{"formula": "Na3Li2AlF9", "sg": "P-3m1", "xc": "DFT-r2SCAN", "energy above the convex hull [meV/atom]": 71, "cohesive energy per atom [eV/atom]": 4.24, "density of states at the Fermi energy [per eV per atom]": 0.15, "bare electronic specific heat coefficient γ [mJ/(mol K²)]": 5.4, "theoretical density [g cm⁻³]": 2.93}
{"formula": "Hf2NiAl3", "sg": "P63/mmc", "xc": "DFT-r2SCAN", "energy above the convex hull [meV/atom]": 18, "cohesive energy per atom [eV/atom]": 5.27, "density of states at the Fermi energy [per eV per atom]": 0.67, "bare electronic specific heat coefficient γ [mJ/(mol K²)]": 9.42, "theoretical density [g cm⁻³]": 8.54, "spin-orbit-corrected formation energy per atom [eV/atom]": -0.582}
{"formula": "titanium indium nitride (Ti₃InN)", "sg": "Cmcm", "xc": "DFT-r2SCAN", "energy above the convex hull [meV/atom]": 0.0, "cohesive energy per atom [eV/atom]": 5.25, "density of states at the Fermi energy [per eV per atom]": 0.66, "bare electronic specific heat coefficient γ [mJ/(mol K²)]": 7.85, "theoretical density [g cm⁻³]": 6.03, "lab value": "Ti3InN (cubic, Pm-3m): density 6.15 g/cm³ (X-ray density)"}
{"formula": "potassium (K)", "sg": "Fm3̄m", "xc": "DFT-r2SCAN", "energy above the convex hull [meV/atom]": 0.0, "cohesive energy per atom [eV/atom]": 0.85, "density of states at the Fermi energy [per eV per atom]": 0.73, "bare electronic specific heat coefficient γ [mJ/(mol K²)]": 1.71, "theoretical density [g cm⁻³]": 0.85, "lab value": "K (Im-3m): cohesive energy 89 kJ/mol (atomisation enthalpy), Sommerfeld coefficient 2.08 mJ/(mol K²) (low temperature); K (bcc, Im-3m): density 0.86 g/cm³"}
{"formula": "K₉O₂Br₃F", "sg": "P3̄m1", "xc": "r2SCAN+rVV10", "energy above the convex hull [meV/atom]": 64, "cohesive energy per atom [eV/atom]": 2.90, "density of states at the Fermi energy [per eV per atom]": 0.11, "bare electronic specific heat coefficient γ [mJ/(mol K²)]": 4.1, "theoretical density [g cm⁻³]": 2.49}
{"formula": "iron niobium telluride (FeNbTe₂)", "sg": "P2₁/c", "xc": "r2SCAN+rVV10", "energy above the convex hull [meV/atom]": 50, "cohesive energy per atom [eV/atom]": 4.54, "density of states at the Fermi energy [per eV per atom]": 0.27, "bare electronic specific heat coefficient γ [mJ/(mol K²)]": 2.52, "theoretical density [g cm⁻³]": 7.05, "spin-orbit-corrected formation energy per atom [eV/atom]": -0.354}
{"formula": "intermetallic TaCoNiIr", "sg": "Pmmm", "xc": "DFT-r2SCAN", "energy above the convex hull [meV/atom]": 4, "cohesive energy per atom [eV/atom]": 6.52, "density of states at the Fermi energy [per eV per atom]": 0.29, "bare electronic specific heat coefficient γ [mJ/(mol K²)]": 2.72, "theoretical density [g cm⁻³]": 15.64, "spin-orbit-corrected formation energy per atom [eV/atom]": -0.413}
{"formula": "intermetallic Ni₈Pd", "sg": "I4/mmm", "xc": "DFT-r2SCAN", "energy above the convex hull [meV/atom]": 23, "cohesive energy per atom [eV/atom]": 4.57, "density of states at the Fermi energy [per eV per atom]": 1.18, "bare electronic specific heat coefficient γ [mJ/(mol K²)]": 25.11, "theoretical density [g cm⁻³]": 9.61}
{"formula": "Ca8Ag2Si", "sg": "Cm", "xc": "DFT-r2SCAN", "energy above the convex hull [meV/atom]": 100, "cohesive energy per atom [eV/atom]": 2.64, "density of states at the Fermi energy [per eV per atom]": 0.63, "bare electronic specific heat coefficient γ [mJ/(mol K²)]": 16.4, "theoretical density [g cm⁻³]": 2.53}
{"formula": "B2 YAu", "sg": "Pm3̄m", "xc": "DFT-r2SCAN", "energy above the convex hull [meV/atom]": 41, "cohesive energy per atom [eV/atom]": 4.69, "density of states at the Fermi energy [per eV per atom]": 0.51, "bare electronic specific heat coefficient γ [mJ/(mol K²)]": 2.40, "theoretical density [g cm⁻³]": 10.3, "spin-orbit-corrected formation energy per atom [eV/atom]": -0.945}
{"formula": "nickel tin phosphide (Ni₆Sn₂P)", "sg": "P6̄2m", "xc": "DFT-r2SCAN", "energy above the convex hull [meV/atom]": 73, "cohesive energy per atom [eV/atom]": 4.45, "density of states at the Fermi energy [per eV per atom]": 0.24, "bare electronic specific heat coefficient γ [mJ/(mol K²)]": 5.04, "theoretical density [g cm⁻³]": 8.76, "spin-orbit-corrected formation energy per atom [eV/atom]": -0.248}
{"formula": "intermetallic YPdPb", "sg": "P6̄2m", "xc": "DFT-r2SCAN", "energy above the convex hull [meV/atom]": 0.0, "cohesive energy per atom [eV/atom]": 4.49, "density of states at the Fermi energy [per eV per atom]": 0.31, "bare electronic specific heat coefficient γ [mJ/(mol K²)]": 2.19, "theoretical density [g cm⁻³]": 9.84, "spin-orbit-corrected formation energy per atom [eV/atom]": -0.816}